wollastonite-1A (CaSiO₃), holes
functional: HSE06 + SOC
remark: The holes are so heavy that they may hop rather than move in bands, which the calculation assumes
S at carrier concentration 1e+18 cm⁻³ and T = 900 K: 831 μV K⁻¹
S at carrier concentration 1e+19 cm⁻³ and T = 900 K: 633 μV K⁻¹
S at carrier concentration 1e+20 cm⁻³ and T = 900 K: 435 μV K⁻¹
S at carrier concentration 1e+21 cm⁻³ and T = 900 K: 238 μV K⁻¹